First-principles data

compound  space group  case  functional  defect formation enthalpy ΔHf [eV]
GeIn4Se8Sn  R3m  neutral V_Se center (next to 3 In and 1 Sn), 28-atom cell, from the pure elements  r2SCAN  0.69
GeMgSr  Pnma  neutral V_Ge center, Ge-rich  r2SCAN  3.11
vanadium(III) oxide  Iba2  neutral Vac_V center, site 8c at 0.22 0.25 0.03, V-rich  r²SCAN+U  4.09
BaZnAl3  I4mm  neutral Zn vacancy, 45-atom cell, from the pure elements  r²SCAN+SOC  1.49